| compound | space group | theory | result |
|---|---|---|---|
| BaLa2ZnO5 | I4/mcm | HSE06 | unit cell volume (36 atoms) 550.4 Å³; volume per atom 15.29 Å³ |
| SrAgSi3 | I4mm | HSE06 | unit cell volume 197.4 Å³; number of atoms in the cell 10; volume per atom 19.74 Å³ |
| ordered CuI0.25Cl0.75 | No. 215 | PET-OMAD-S (machine-learned potential) | unit cell volume (8 atoms) 162.3 Å³; volume per atom 20.29 Å³ |
| HfNiC | No. 189 | PBEsol | unit cell volume 98.37 Å³; number of formula units Z 3 |
| Cd4TaNbN6 | No. 5 | r2SCAN | unit cell volume (24 atoms) 352.2 Å³ |
| BiCu3O2(SeO3)2Cl francisite | - | PBEsol | unit cell volume 440.7 Å³; number of formula units Z 2 |
| GaBNP | No. 156 | r2SCAN | unit cell volume (4 atoms) 47.21 Å³ |
| Ba7AuSb2O2 | I4/mmm | r2SCAN+rVV10 | unit cell volume (Z = 2) 805.4 Å³; volume per atom 33.56 Å³ |
| In3PAs2 | No. 44 | r2SCAN | unit cell volume 330.5 Å³; number of formula units Z 2; volume per atom 27.54 Å³ |
| InBrF2 | No. 20 | r2SCAN | unit cell volume (Z = 4) 295.4 Å³ |
| CaFe2HfO6 | No. 155 | MACE-MPA-0 (machine-learned potential) | unit cell volume (hexagonal axes, Z = 3) 341.1 Å³ |
| GeSi7C8 | No. 156 | LDA | unit cell volume 166.3 Å³; number of formula units Z 1; volume per atom 10.39 Å³ |
| K3CaY3Sc6Ni6Bi8Se3 | No. 156 | r2SCAN+rVV10 | unit cell volume 766.8 Å³; number of atoms in the cell 30; volume per atom 25.56 Å³ |
| Mg4CdS5 | No. 156 | r2SCAN | unit cell volume 464.4 Å³; number of formula units Z 2; volume per atom 23.22 Å³ |
| ScZr7 | No. 71 | r2SCAN | unit cell volume 376.1 Å³; number of atoms in the cell 16; volume per atom 23.51 Å³ |
| chalcopyrite CuBSe2 | - | PET-OMat-S (machine-learned potential) | unit cell volume 275.5 Å³; number of atoms in the cell 16; volume per atom 17.22 Å³ |
| BiCl3 | No. 63 | r2SCAN | unit cell volume 422.2 Å³; number of formula units Z 4 |
| La8Sn4O3 | P4mm | r2SCAN | unit cell volume 425.7 Å³; number of formula units Z 1 |
| Na2ScBiSb | No. 129 | PBEsol | unit cell volume (10 atoms) 303.3 Å³ |
| HfVO4 | No. 8 | PBEsol | unit cell volume 310.7 Å³; number of formula units Z 4; volume per atom 12.95 Å³ |
| WGeO4 | No. 166 | r2SCAN | unit cell volume (hexagonal axes, 36 atoms) 996.4 Å³ |
| LiAlC | No. 216 | SCAN | unit cell volume 117.7 Å³; number of formula units Z 4 |
| LiAu2Sb2 | No. 139 | r2SCAN | unit cell volume 250.3 Å³; number of atoms in the cell 10; volume per atom 25.03 Å³ |
| Mg4ZnCd3In4 | No. 215 | MS-PBEl | unit cell volume 291.9 Å³; number of formula units Z 1 |